DFT results

Calculations on HfNiAs2 [P4/nmm] with DFT-r2SCAN yield an E_hull of 54 meV/atom, a cohesive energy per atom of 4.88 eV per atom, a total density of states (TDOS) at E_F of 0.35 per eV per atom, a bare Sommerfeld coefficient of 3.24 mJ/(mol K²), a volumetric mass density of 10.07 g cm⁻³ and an E_form (SOC) of -0.685 eV per atom.
With DFT-r2SCAN, we obtain for LaNiBN [P4/nmm] an E_hull of 4 meV/atom, a cohesive energy per atom of 5.93 eV per atom, a total density of states (TDOS) at E_F of 0.44 per eV per atom, a bare Sommerfeld coefficient of 4.12 mJ/(mol K²) and a volumetric mass density of 7.12 g cm⁻³.
With DFT-r2SCAN, we obtain for CaYIr [F-43m] an E_hull of 83 meV/atom, a cohesive energy per atom of 4.98 eV per atom, a total density of states (TDOS) at E_F of 0.09 per eV per atom, a bare Sommerfeld coefficient of 0.66 mJ/(mol K²), a volumetric mass density of 6.83 g cm⁻³ and an E_form (SOC) of -0.511 eV per atom.
With DFT-r2SCAN, we obtain for Sr3Pt4Ge2 [C2/m] an E_hull of 77 meV/atom, a cohesive energy per atom of 4.89 eV per atom, a total density of states (TDOS) at E_F of 0.38 per eV per atom, a bare Sommerfeld coefficient of 8.19 mJ/(mol K²), a volumetric mass density of 9.40 g cm⁻³ and an E_form (SOC) of -0.871 eV per atom.
With DFT-r2SCAN, we obtain for CaMg4Ge2 [P4_2/mnm] an E_hull of 70 meV/atom, a cohesive energy per atom of 2.75 eV per atom, a total density of states (TDOS) at E_F of 0.32 per eV per atom, a bare Sommerfeld coefficient of 5.32 mJ/(mol K²) and a volumetric mass density of 3.04 g cm⁻³.
With r2SCAN+rVV10, we obtain for Au2InAlSe4 [I-4] an E_hull of 121 meV/atom, a cohesive energy per atom of 3.53 eV per atom, a total density of states (TDOS) at E_F of 0.003 per eV per atom, a bare Sommerfeld coefficient of 0.048 mJ/(mol K²), a volumetric mass density of 6.93 g cm⁻³ and an E_form (SOC) of -0.418 eV per atom.
Calculations on SrY2Ni4Ga2 [C2/m] with DFT-r2SCAN yield an E_hull of 39 meV/atom, a cohesive energy per atom of 4.28 eV per atom, a total density of states (TDOS) at E_F of 0.61 per eV per atom, a bare Sommerfeld coefficient of 12.87 mJ/(mol K²) and a volumetric mass density of 6.36 g cm⁻³.
Calculations on YIrCuGe2 [I-4m2] with DFT-r2SCAN yield an E_hull of 88 meV/atom, a cohesive energy per atom of 5.19 eV per atom, a total density of states (TDOS) at E_F of 0.68 per eV per atom, a bare Sommerfeld coefficient of 8.05 mJ/(mol K²), a volumetric mass density of 9.41 g cm⁻³ and an E_form (SOC) of -0.608 eV per atom.
Calculations on Hf2FeRh [Fm-3m] with DFT-r2SCAN yield an E_hull of 44 meV/atom, a cohesive energy per atom of 6.24 eV per atom, a total density of states (TDOS) at E_F of 0.46 per eV per atom, a bare Sommerfeld coefficient of 4.32 mJ/(mol K²), a volumetric mass density of 12.92 g cm⁻³ and an E_form (SOC) of -0.538 eV per atom.
With DFT-r2SCAN, we obtain for Ir2ZnSn2 [Immm] an E_hull of 77 meV/atom, a cohesive energy per atom of 4.65 eV per atom, a total density of states (TDOS) at E_F of 0.38 per eV per atom, a bare Sommerfeld coefficient of 4.50 mJ/(mol K²), a volumetric mass density of 12.91 g cm⁻³ and an E_form (SOC) of -0.177 eV per atom.
With DFT-r2SCAN, we obtain for Ce2FeIr3Si4 [P-4m2] an E_hull of 0.0 meV/atom, a cohesive energy per atom of 6.25 eV per atom, a total density of states (TDOS) at E_F of 0.45 per eV per atom, a bare Sommerfeld coefficient of 10.6 mJ/(mol K²), a volumetric mass density of 10.2 g cm⁻³ and an E_form (SOC) of -0.974 eV per atom.
Calculations on CsMnTc2O8 [C2/m] with DFT-r2SCAN yield an E_hull of 101 meV/atom, a cohesive energy per atom of 5.01 eV per atom, a total density of states (TDOS) at E_F of 0.38 per eV per atom, a bare Sommerfeld coefficient of 10.8 mJ/(mol K²) and a volumetric mass density of 3.76 g cm⁻³.